{"formula": "LiAlSiTe4", "sg": "I-4", "xc": "derived from HSE06, and from the study of doping limits (r²SCAN+rVV10, against HSE06's band edges)", "width of the Fermi-level window between the doping limits [eV]": 0.82}